{"compound": "Fe2O5Ti", "space_group": "C2/c", "method": "r2SCAN meta-GGA", "unit-cell volume (Z = 4) [Å³]": 331.5, "volume per atom [Å³]": 10.36}
{"compound": "CuH2Pt2", "space_group": "I4/mmm", "method": "r2SCAN meta-GGA", "unit-cell volume (10 atoms) [Å³]": 98.20}
{"compound": "GaIn3Sb4", "space_group": "Pmm2", "method": "DFT (PBEsol)", "unit-cell volume (8 atoms) [Å³]": 264.5, "volume per atom [Å³]": 33.07}
{"compound": "HfPt8", "space_group": "I4/mmm", "method": "GFN1-xTB (tight binding)", "unit-cell volume (18 atoms) [Å³]": 325.0}
{"compound": "Ag2CaNi2Si4Sr", "space_group": "C222", "method": "mBEEF", "unit-cell volume [Å³]": 350.8, "number of atoms in the cell": 20}
{"compound": "Bi2SSeTe", "space_group": "R3m", "method": "SevenNet-l3i5+D3(BJ) (machine-learned potential)", "unit-cell volume (hexagonal axes, 15 atoms) [Å³]": 431.5}
{"compound": "CrLu2N9Sc6", "space_group": "R-3", "method": "HSE06 hybrid DFT", "unit-cell volume (hexagonal axes) [Å³]": 622.1, "number of formula units Z": 3, "volume per atom [Å³]": 11.52}
{"compound": "wurtzite BP", "method": "PET-OMat-S (machine-learned potential)", "unit-cell volume [Å³]": 47.08, "number of atoms in the cell": 4}
{"compound": "GaN2Zn", "space_group": "P-4m2", "method": "r2SCAN meta-GGA", "unit-cell volume [Å³]": 46.21, "number of formula units Z": 1, "volume per atom [Å³]": 11.55}
{"compound": "GeO12SiSn2Zn4", "space_group": "R3", "method": "r2SCAN+rVV10", "unit-cell volume (hexagonal axes) [Å³]": 600.0, "number of formula units Z": 3}
{"compound": "Ba2GaO6Ta", "space_group": "P63mc", "method": "r2SCAN meta-GGA", "unit-cell volume (40 atoms) [Å³]": 538.0}
{"compound": "Cd2Ga8SSb8Te", "space_group": "Pm", "method": "PET-OMAD-S (machine-learned potential)", "unit-cell volume (20 atoms) [Å³]": 572.9}
{"compound": "InV3", "space_group": "Cmcm", "method": "PET-OMAD-S (machine-learned potential)", "remark": "doubtful: it relaxed to a cell whose proportions differ from the given one's by over 8%", "unit-cell volume (Z = 4) [Å³]": 239.7, "volume per atom [Å³]": 14.98}
{"compound": "Cl6InSr2Tl", "space_group": "R3", "method": "DFT (PBEsol)", "unit-cell volume (hexagonal axes) [Å³]": 980.4, "number of atoms in the cell": 30}
{"compound": "AlGe5Ni4Rh2", "space_group": "I4/mmm", "method": "r2SCAN meta-GGA", "unit-cell volume (Z = 2) [Å³]": 309.5}
{"compound": "Ga2Al2PAs3", "space_group": "P-4m2", "method": "DFT (PBEsol)", "unit-cell volume [Å³]": 177.4, "number of formula units Z": 1}